{"compound": "lanthanum dysprosium aluminum oxide LaDyAl2O6", "space_group": "R32", "method": "r²SCAN", "unit cell volume (hexagonal axes, 30 atoms) [Å³]": 315.6}
{"compound": "scandium indium oxide Sc2In2O", "space_group": "R-3m", "method": "optPBE-vdW", "unit cell volume (hexagonal axes) [Å³]": 288.7, "number of atoms in the cell": 15}